| formula | space group | functional | result |
|---|---|---|---|
| BiAuBaS3 | P2_1/m | r2SCAN | unit cell volume (Z = 2) 305.8 Å³; volume per atom 25.48 Å³ |
| SnIrHfLi | F-43m | LDA | cell volume V 254.2 Å³; number of formula units Z 4; volume per atom 15.89 Å³ |
| SiSe2 | P4_12_12 | OFR2 | unit cell volume (12 atoms) 251.5 Å³ |
| V2Ta | I4/mmm | SCAN+rVV10 | volume of the conventional unit cell (6 atoms) 87.57 Å³ |
| Mn8SmDyC2 | P6/mmm | PBE | volume of the unit cell 157.9 Å³; number of formula units Z 1 |
| Ta2VHfGe2 | I4mm | PET-MAD-S 1.6 (machine-learned potential) | conventional cell volume (12 atoms) 205.7 Å³; volume per atom 17.14 Å³ |
| O3-RhNaO2 | - | r2SCAN | unit-cell volume (hexagonal axes) 128.9 Å³; number of formula units Z 3 |
| PtAl | P4/mmm | MACE-MPA-0 (machine-learned potential) | unit cell volume (2 atoms) 29.48 Å³ |
| NbV3Mo | C2/m | r2SCAN | volume of the unit cell 295.0 Å³; number of atoms in the cell 20 |
| AlInY3N5 | Cm | PET-OMat-S (machine-learned potential) | unit cell volume (20 atoms) 271.2 Å³ |
| CaBiO5P | P2_1/c | r2SCAN+rVV10 | volume of the unit cell 439.0 Å³; number of formula units Z 4; volume per atom 13.72 Å³ |
| Al2TeSe | P3m1 | r2SCAN+D3(BJ) | cell volume V 223.4 Å³; number of formula units Z 2 |
| Hg2Zn2S3O12 | C2/c | r2SCAN+rVV10 | conventional cell volume 997.1 Å³; number of formula units Z 4 |
| Cd3SrK2 | P6_3/mmc | PBE | volume of the unit cell (12 atoms) 457.6 Å³ |
| AlInMg6 | Amm2 | OFR2 | cell volume 337.3 Å³; number of atoms in the cell 16 |
| HfZrTiSiO8 | I-4 | PBEsol | unit cell volume 243.3 Å³; number of formula units Z 2 |
| Al3GaSe8 | P1 | HSE06+D3(BJ) | unit cell volume (12 atoms) 291.1 Å³ |
| Ge3Si | P-4m2 | PBE | unit cell volume 91.93 Å³; number of formula units Z 1 |
| Ca2VNi2 | C2/m | r2SCAN | unit cell volume 197.8 Å³; number of formula units Z 2; volume per atom 19.78 Å³ |
| CoLi2Si2O6 | C2/c | PBE+U | unit-cell volume 522.3 Å³; number of formula units Z 4; volume per atom 11.87 Å³ |
| Cu6HfO8 | Fm-3m | r2SCAN+U | volume of the unit cell 774.0 Å³; number of atoms in the cell 60 |
| Al4GaN5 | Cmc2_1 | r2SCAN | conventional cell volume (40 atoms) 423.6 Å³ |
| TaVO4 | P-4m2 | PBEsol | volume of the conventional unit cell 58.96 Å³; number of formula units Z 1 |
| PdNi2CoZr2Ge3 | Amm2 | r2SCAN | unit-cell volume 264.9 Å³; number of atoms in the cell 18 |